compound; space group; method; result
Fe3Co4Ge2; P-3m1; r2SCAN, with independent particles; "imaginary part of the film's refractive index at 193 nm 1.89; film n at 193 nm 2.04"
WRe3; P-6m2; r2SCAN, with independent particles; "imaginary part of the film's refractive index at 193 nm 3.14; film n at 193 nm 1.54; thickness for OD 3 at 193 nm 34 nm"